First-principles data

compound & symmetry & system & method & remark & highest zone-center phonon frequency [cm-1] \\
\hline
AsFeTe & P2$_1$/c & -1% uniaxial strain along [010] & N12 & without LO-TO splitting & 350 \\